First-principles data

Calculations on trigonal NiHfS2 (P3m1) with PBEsol, from the elastic constants yield a polycrystalline longitudinal sound velocity of 5.24 km s⁻¹, a polycrystalline transverse sound velocity of 2.76 km s⁻¹ and a Debye characteristic temperature from elastic data of 360 K.
Calculations on monoclinic TaO2(ClO2) (C2) with r2SCAN+rVV10 yield a minimum optical vibrational frequency of 36 1/cm, a summed width of the hyperbolic frequency windows of 699 1/cm and an ω_min of the polar optical modes of 36 1/cm.
With r2SCAN+rVV10, we obtain for triclinic KSbSeS (P1) a density of 3.79 g/cm3 and an E_coh of 3.20 eV/atom.
Calculations on triclinic HgB2S4 (P-1) with r2SCAN+rVV10 yield a net magnetic moment μ of 0.00 μB/atom.
With G0W0@r2SCAN (with r2SCAN's spin-orbit coupling added), we obtain for orthorhombic KAuO2 (Cmcm) a smallest direct bandgap in single-shot GW (G₀W₀) with spin–orbit effects of 4.47 eV and a lowest direct bandgap relative to the fundamental bandgap (one-shot GW with spin-orbit interaction) of 0.44 eV.
Calculations on ThTi2O6 (C2/m) with HSE06 yield a computed direct band gap of 4.99 eV, a computed electronic band gap Eg with SOC included of 4.65 eV, a density of 6.11 g/cm3 and a decomposition energy (negative if stable) of -2 meV per atom. Measurements on it find a density of 6.08 g/cm³ (synthetic, solid-state reaction at 1610 C, X-ray diffraction).
With r2SCAN, we obtain for tetragonal Sr2MnRuO6 (I4/m) an E_f of -2.33 eV/atom.
Calculations on trigonal NiZnGa2 (P-3m1) with PET-OMat-S (machine-learned potential) yield a C44 of 12.91 GPa, a νH of 0.377, a polycrystalline longitudinal sound velocity of 2.822 km s⁻¹, a S-wave velocity of the polycrystalline material of 1.255 km s⁻¹ and a Debye characteristic temperature from elastic data of 165.3 K.
Calculations on cubic RhCuAl (F-43m) with LDA yield a K0 of 163 GPa.
With r2SCAN+rVV10, we obtain for orthorhombic Cd3MnTe4 (Pnma) a largest atomic magnetic moment of 4.37 Bohr magnetons, a magnetisation μ0M of 0.00 T and an energy change from FM to the most stable non-FM ordering of -8 meV per magnetic atom.
With r2SCAN, we obtain for rhombohedral Sm4MgNi2B6 (R-3m) a shear modulus G of 65.5 GPa and an E-modulus of 159 GPa.
With revTPSS, we obtain for orthorhombic WTaCSi (Pmm2) a computed bandgap of 0.00 eV.
Calculations on the (10-10) surface of Ti3CN2 (P-3m1) (7.9 Å film) with PBE yield a surface energy γ of 2.95 J m⁻².
Calculations on ZnFeO2 (Fdd2) with r2SCAN+U yield a net magnetic moment μ of 0.00 μB/atom.
Calculations on LiCr2F6 (P-31c) with PBE yield a density of 3.68 g/cm3, a decomposition energy (negative if stable) of 47 meV per atom, an E_coh of 4.45 eV/atom and a N(EF) of 0.31 per eV per atom.
With r2SCAN, we obtain for orthorhombic CaThF5 (P212121) a largest atomic magnetic moment of 0.20 Bohr magnetons, a magnetisation μ0M of 0.00 T and an energy change from FM to the most stable non-FM ordering of -1 meV per magnetic atom.